Simulation summary

Q: What does r2SCAN give for ZrRhAu2 (P4/nmm)?
A: The bulk modulus K is 171 GPa.